crystal & symmetry & method & E_above_hull [meV/atom] & cohesive energy per atom [eV per atom] & N(E$_{F}$) [per eV per atom] & bare electronic specific heat coefficient γ [mJ/(mol K²)] & density ρ [g/cm³] & formation energy E$_{f}$ calculated with spin–orbit coupling (SOC) [eV per atom] \\
\hline
Sr$_{2}$Rh$_{4}$IrSb$_{3}$ & P$\bar{4}$m2, no. 115 & r²SCAN & 36 & 4.64 & 0.54 & 12.7 & 8.99 & -0.628 \\
Nb$_{6}$TeSe$_{2}$ & C2/m, no. 12 & r2SCAN+rVV10 & 8 & 5.93 & 0.66 & 14.04 & 7.72 & -0.532 \\